With PBEsol+DMFT, we obtain for PtNbS2Te2 [P1] a Sommerfeld constant of 12.588 mJ/(mol K²).
With PBEsol+DMFT, we obtain for a NiPd2(100) slab [I4/mmm] (5.4 Å film) a Sommerfeld constant of 24.324 mJ/(mol K²).
With PBEsol+DMFT, we obtain for Mn3B4 [Immm] a Sommerfeld constant of 66.864 mJ/(mol K²).
Calculations on Ni3Co [R-3m] (+0.8% biaxial strain in the (0001) plane) with PBEsol+DMFT yield a Sommerfeld constant of 73.80 mJ/(mol K²).
Calculations on AlMoMnW [F-43m] (on the lattice of WMnFeAl) with PBEsol+DMFT yield a Sommerfeld constant of 13.480 mJ/(mol K²).
Calculations on VTa2 [P4/nmm] with PBEsol+DMFT yield a Sommerfeld constant of 12.801 mJ/(mol K²).
With PBEsol+DMFT, we obtain for Fe4CoSb4 [I4/m] a Sommerfeld constant of 131.22 mJ/(mol K²).
Calculations on NiTaB [Cmcm] with PBEsol+DMFT yield a Sommerfeld constant of 3.051 mJ/(mol K²).
With PBEsol+DMFT, we obtain for MoVP2 [P63/mmc] a Sommerfeld constant of 7.088 mJ/(mol K²).
With PBEsol+DMFT, we obtain for AuPd2Zr [I4/mmm] a Sommerfeld constant of 3.168 mJ/(mol K²).
Calculations on CrMo3Ta2N6 [C2/m] with PBEsol+DMFT yield a Sommerfeld constant of 15.11 mJ/(mol K²).
With PBEsol+DMFT, we obtain for Fe2C [Pnnm] a Sommerfeld constant of 39.90 mJ/(mol K²).
Calculations on TiAg6Al5 [Cmmm] (+0.5% biaxial strain in the (001) plane) with PBEsol+DMFT yield a Sommerfeld constant of 15.14 mJ/(mol K²).
Calculations on Ni3Pt2Y3 [P-62m] with PBEsol+DMFT yield a Sommerfeld constant of 8.912 mJ/(mol K²).
Calculations on TiHf2N3 [I4/mmm] with PBEsol+DMFT yield a Sommerfeld constant of 5.892 mJ/(mol K²).
With PBEsol+DMFT, we obtain for Au2NiSc3 [P4/mmm] a Sommerfeld constant of 11.820 mJ/(mol K²).
Calculations on CuNiSr2P2 [Amm2] with PBEsol+DMFT yield a Sommerfeld constant of 5.394 mJ/(mol K²).
Calculations on a NiRhMg2Sb2(010) slab [Ibam] (6.2 Å film) with PBEsol+DMFT yield a Sommerfeld constant of 18.726 mJ/(mol K²).
With PBEsol+DMFT, we obtain for Nb3TaCN3 [P4mm] a Sommerfeld constant of 8.232 mJ/(mol K²).
With PBEsol+DMFT, we obtain for CoCu [P-3m1] (at 10 GPa) a Sommerfeld constant of 14.396 mJ/(mol K²).
Calculations on CoHf2Sb [P21/m] with PBEsol+DMFT yield a Sommerfeld constant of 6.672 mJ/(mol K²).
Calculations on VWTa2S8 [Imm2] (at 1 GPa) with PBEsol+DMFT yield a Sommerfeld constant of 18.64 mJ/(mol K²).
With PBEsol+DMFT, we obtain for Ba3Cr2O8 [R-3m] a Sommerfeld constant of 100.03 mJ/(mol K²).
Calculations on W3MoV6 [Amm2] with PBEsol+DMFT yield a Sommerfeld constant of 28.00 mJ/(mol K²).